Simulation summary

RbCdInCl6 in P312, point defect V_Cl (q = 0), supercell size: 27 atoms / HSE06 / computed widest band gap in the vicinity of the Fermi level: 2.725 eV / computed HOMO-LUMO energy gap ΔE_HL: 1.266 eV / total spin magnetic moment of the cell: 1 Bohr magnetons / largest local spin magnetic moment μ_spin: 0.321 Bohr magnetons
Na2ZnS2 in Ibam, holes / HSE06+SOC / thermoelectric power (TEP) at 600 K with doping of 1e+18 per cubic centimetre: 730 μV K⁻¹ / thermoelectric power (TEP) at 600 K with doping of 1e+19 per cubic centimetre: 531 μV K⁻¹ / thermoelectric power (TEP) at 600 K with doping of 1e+20 per cubic centimetre: 336 μV K⁻¹ / thermoelectric power (TEP) at 600 K with doping of 1e+21 per cubic centimetre: 157 μV K⁻¹
La4GeN3 in P2_1/m, (103) slab / RPBE / N adsorption energy (RPBE): -0.73 eV
PbO2 in C2/m / HSE06 (remark: doubtful: it includes the strain energy of another functional's geometry) / ΔE_f: -0.70 eV/atom; vs experimental value: PbO2 (tetragonal, P42/mnm): formation enthalpy = -276.6 kJ/mol (293 K)
La2NiIr4P3 in P-4m2 / r2SCAN / minimum Ir–P interatomic distance: 2.33 Å / minimum Ni–Ir interatomic distance: 2.41 Å / minimum La–Ir interatomic distance: 3.14 Å
C10H18N2O6Zn2 in P2_1/c / r²SCAN+rVV10 / average phonon frequency of the N atoms: 796 cm⁻¹ / average phonon frequency of the H atoms: 1707 cm⁻¹ / average phonon frequency of the Zn atoms: 184 cm⁻¹ / average phonon frequency of the C atoms: 874 cm⁻¹ / average phonon frequency of the O atoms: 470 cm⁻¹
CsTaB2O6 in Pmn2_1 / r2SCAN (remark: signs depend on the cell's orientation) / piezoelectric constant e15: 0.25 C m⁻² / piezoelectric constant e24: -0.21 C m⁻² / piezoelectric constant e31: 1.08 C m⁻² / piezoelectric constant e32: -0.09 C m⁻² / piezoelectric constant e33: 0.15 C m⁻²
RbGaCr2O8 in C2/m, point defect O_i / r²SCAN with HSE06 band edges (remark: further charges may be stable) / number of unpaired electrons per defect of charge +1: 1 / number of unpaired electrons per defect of charge 0: 0.00 / number of unpaired electrons per defect of charge -1: 1
WPt3 in Pmmn / r2SCAN / reflectivity at 450 nm: 62 % / reflectivity at 550 nm: 62 % / reflectivity at 633 nm: 60 % / reflectivity at 650 nm: 60 %
AgInTeSe in Cc / r²SCAN+SOC (remark: The undoped crystal's own electrons and holes change the coefficient by 10 μV/K or more up to 10¹⁸ per cm³ at 600 K and up to 10¹⁹ at 900 K, and the second set's often at heavier doping and lower temperature too. Those values, of which some even have their sign reversed, hang on the gap, and on giving electrons and holes the same relaxation time. r2SCAN usually makes a gap too narrow. HSE06 gives these bands a gap of 0.81 eV) / intrinsic σ/τ along the most conductive axis at 300 K: 0.00063 ×10¹⁸ per Ω m s / intrinsic σ/τ along the most conductive axis at 600 K: 0.075 ×10¹⁸ per Ω m s / intrinsic σ/τ along the most conductive axis at 900 K: 0.46 ×10¹⁸ per Ω m s / undoped electrical conductivity over relaxation time along the second principal axis at 300 K: 0.00048 ×10¹⁸ per Ω m s / undoped electrical conductivity over relaxation time along the second principal axis at 600 K: 0.062 ×10¹⁸ per Ω m s / undoped electrical conductivity over relaxation time along the second principal axis at 900 K: 0.40 ×10¹⁸ per Ω m s
La5Ga2 in C2/c, point defect In_Ga, 1 out of 8 / HSE06 (remark: doubtful: the cells may differ in a second way, such as a distortion that only some of them made, so their differences needn't come from the stated change) / mean density of states in a window of roughly ±0.4 eV centred on E_F: 0.877 states/eV per atom
CdI2-type SiS2, point defect Pb_Si, 1 out of 9 / r²SCAN+rVV10 / substitutional energy: 2.83 eV
Sr2OsTaO6 in C2/m / r2SCAN / ΔE_f: -2.65 eV/atom
RaAuSeF in P4/nmm / r2SCAN / volume: 23.5 A^3/atom
BaB2S4 in Cc / r2SCAN (remark: signs depend on the cell's orientation) / piezoelectric constant e11: 0.00 C m⁻² / piezoelectric constant e12: -0.24 C m⁻² / piezoelectric constant e13: 0.01 C m⁻² / piezoelectric constant e15: 0.15 C m⁻² / piezoelectric constant e24: -0.04 C m⁻² / piezoelectric constant e26: -0.29 C m⁻²
Ag3RuCl8 in C222 / r²SCAN+rVV10 / ρλ product along the least favorable axis: 458 ×10⁻¹⁶ Ω m² / transport spin polarisation: 7 %
Ir5Zn2AlB2 in P4/mbm / r2SCAN / incompressibility: 255 GPa
CoSn in P6/mmm, (0001) slab / RPBE / O adsorption energy (RPBE): -0.88 eV / C adsorption energy (RPBE): 0.92 eV / difference in energy of adsorption (C minus O) at the GGA-RPBE level: 1.807 eV
Ti3Zn2Al2 in Immm / r2SCAN / density: 4.93 g cm⁻³
YRhAl11 in C2/m / r2SCAN / Y 4d orbital occupancy per atom: 2.2 / yttrium 4d band centre (filled states only, Fermi level at zero): -2.64 eV / Rh 4d orbital occupancy per atom: 8.5 / rhodium 4d band centre (filled states only, Fermi level at zero): -3.69 eV / Al 3p orbital occupancy per atom: 2.1 / aluminum 3p band centre (filled states only, Fermi level at zero): -4.45 eV
AgInS2 in Pmn2_1 / r²SCAN+rVV10 / total solar absorptance of an opaque surface: 77 % / daylight transmission at 10 nm thickness: 65 % / hyperbolic spectral bandwidth Δ(ħω): 0.00 eV / mean imaginary part of the interband dielectric function from 800 to 2500 nm: 2.2
LiScO2 in I41/amd, Li on Sc's site / DD-RSH-CAM / transition level ε(+/2+) measured from the VBM: 1.80 eV / transition level ε(+/2+) measured down from the CBM: 5.65 eV / transition level ε(2-/-) measured from the VBM: 2.08 eV / transition level ε(2-/-) measured down from the CBM: 5.37 eV
ordered NaSe0.75S0.25 in P3m1 / HSE06 / ω_max(Γ) of the simulation cell: 368.0 cm⁻¹ / energy of mixing ΔE_mix (reference states: NaSe and NaS, both in space group P63/mmc): 6.720 meV per atom
C16H15NO3S2 in P-1, point defect V_O, atomic position 2i: 0.31, 0.59, 0.28 / r²SCAN+rVV10 with HSE06 band edges / photoluminescence linewidth at 300 K for recombination of a valence-band hole with the defect in charge state -1: 0.66 eV